First-principles data

According to vdW-DF3-opt2, plattnerite (lead(IV) oxide) has a lowest q = 0 optical phonon frequency ν_opt (minus sign if imaginary) of -45.78 1/cm.

As measured, GeTe (R3m) has a thermal conductivity of 3 W/(m K) (300 K, lattice part) and a thermal conductivity of 3 W/(m K) (1e+21 carriers per cm³, 300 K, lattice part, pristine, p-type). According to r2SCAN, rhombohedral germanium monotelluride has a lowest q = 0 optical phonon frequency ν_opt (minus sign if imaginary) of 104.7 1/cm, a κl,avg (300 K) of 3.347 W/(m K), a lattice thermal conductivity perpendicular to the c axis at 300 K of 4.075 W/(m K), a lattice thermal conductivity κL along c at 300 K of 1.891 W/(m K) and a κl,avg (300 K, no isotope scattering) of 3.441 W/(m K).

At the r2SCAN level, ZnSn2PbS4 (space group Cm) shows a lowest q = 0 optical phonon frequency ν_opt (minus sign if imaginary) of 44.74 1/cm, a mean electronic dielectric constant ε∞ of 8.887 and an orientationally averaged refractive index in the long-wavelength limit of 2.981.

At the MACE-MPA-0 (machine-learned potential) level, Cr4TaTi (space group F-43m) (under biaxial strain of +2% in the (110) plane, other dimensions fixed) shows a lowest q = 0 optical phonon frequency ν_opt (minus sign if imaginary) of 109.9 1/cm.

According to HSE06, ZrNbGe2Sb2 (space group P4mm) (-2% biaxial strain in the (001) plane) has a lowest q = 0 optical phonon frequency ν_opt (minus sign if imaginary) of 110.2 1/cm.

According to HSE06, Pb2CGe (space group P63mc) has a lowest q = 0 optical phonon frequency ν_opt (minus sign if imaginary) of 25.34 1/cm.

At the rVV10 level, ZnAsS3 (space group C2/m) shows a lowest q = 0 optical phonon frequency ν_opt (minus sign if imaginary) of 31.85 1/cm.

According to SOGGA, Li6PO5F (space group F-43m) has a lowest q = 0 optical phonon frequency ν_opt (minus sign if imaginary) of -195.6 1/cm, a mean electronic dielectric constant ε∞ of 2.482, an orientationally averaged refractive index in the long-wavelength limit of 1.575 and an optical anisotropy Δn (ne − no) of 0.000.